formula & space group & case & functional & remark & result \\
\hline
Gd2ZnO4 & #12 & lithium replacing zinc, 1 in 4 & PBEsol & - & total spin magnetic moment of the cell 55 μ_B; largest local magnetic moment (spin contribution) 6.826 μ_B \\
Rb4AuI2Cl & #10 & selenium replacing chlorine, 1 in 4 & PBEsol & - & total spin magnetic moment of the cell 1 μ_B; largest local magnetic moment (spin contribution) 0.805 μ_B \\
tetragonal perovskite SrHfO3 & - & sodium replacing strontium, 1 in 6 & r²SCAN+D3(BJ)-ATM & - & total spin magnetic moment of the cell 0.988 μ_B; largest local magnetic moment (spin contribution) 0.092 μ_B \\
ordered Mg0.75Zn0.25O & #160 & silver replacing magnesium (site 2 of 6), 5.56% Ag & r2SCAN & - & total spin magnetic moment of the cell 1 μ_B; largest local magnetic moment (spin contribution) 0.382 μ_B \\
Mg5CuO6 & #12 & gold replacing copper, 1 in 4 & r²SCAN+rVV10 & doubtful: a missing or small moment may come from starting with too little spin, or none & total spin magnetic moment of the cell 2 μ_B \\
β-GaS & #194 & zirconium replacing gallium, 1 in 16 & r²SCAN+rVV10 & - & total spin magnetic moment of the cell 1 μ_B; largest local magnetic moment (spin contribution) 0.479 μ_B \\
CdSnSCl2 & #63 & oxygen replacing chlorine, 1 in 12 & rVV10 & - & total spin magnetic moment of the cell 1 μ_B; largest local magnetic moment (spin contribution) 0.154 μ_B \\
ErAl3B4O12 & R32 & neutral B vacancy (site 1 of 2), 40-atom cell & HSE06 & - & total spin magnetic moment of the cell 9 μ_B; largest local magnetic moment (spin contribution) 2.976 μ_B \\
AlN & F-43m & Mo substituting for Al, 1 in 16 & LDA & doubtful: the moment doesn't fit the electron count, so bands are partly filled on this k-mesh & total spin magnetic moment of the cell 2.778 μ_B; largest local magnetic moment (spin contribution) 1.737 μ_B \\
Ba3ZrFe2O9 & #164 & calcium replacing barium (site 2 of 2), 1 in 9 & PBEsol & doubtful: the moment doesn't fit the electron count, so bands are partly filled on this k-mesh & total spin magnetic moment of the cell 21.89 μ_B; largest local magnetic moment (spin contribution) 3.119 μ_B \\
Ba4Sn3O10 & #139 & bismuth replacing tin (site 1 of 2), 1 in 6 & r2SCAN & doubtful & total spin magnetic moment of the cell 0.375 μ_B; largest local magnetic moment (spin contribution) 0.064 μ_B \\
Ga2BP3 & #156 & neutral gallium monovacancy (site 4 of 4), 48-atom cell & r2SCAN & doubtful: the moment doesn't fit the electron count, so bands are partly filled on this k-mesh & total spin magnetic moment of the cell 1.175 μ_B; largest local magnetic moment (spin contribution) 0.381 μ_B \\
Rb2Li4SbBi & #25 & neutral rubidium monovacancy (site 2 of 2), 32-atom cell & BEEF-vdW & doubtful & total spin magnetic moment of the cell 0.483 μ_B; largest local magnetic moment (spin contribution) 0.042 μ_B \\
La2BiSbTe2 & #115 & neutral bismuth antisite on the tellurium site, 24-atom cell & PBEsol & doubtful & total spin magnetic moment of the cell 0.334 μ_B; largest local magnetic moment (spin contribution) 0.105 μ_B \\
CoPtNi2Al2 & P4mm & Ru substituting for Co, 1 in 4 & r2SCAN & doubtful & total spin magnetic moment of the cell 6.318 μ_B \\
Sc2InN3 & #15 & neutral scandium monovacancy (site 1 of 2), 36-atom cell & r2SCAN & doubtful: the moment doesn't fit the electron count, so bands are partly filled on this k-mesh & total spin magnetic moment of the cell 2.884 μ_B; largest local magnetic moment (spin contribution) 0.358 μ_B \\